DFT results

* F$\bar{4}$3m HfPdSn(100) with a Pm$\bar{3}$m Mg$_3$NF$_3$(100) overlayer: r2SCAN+rVV10 work of separation (WoS) 1.04 J m-2, minimum distance across the interface d$_{min}$ 2.07 Å, dipole-induced potential shift at the interface -1.39 eV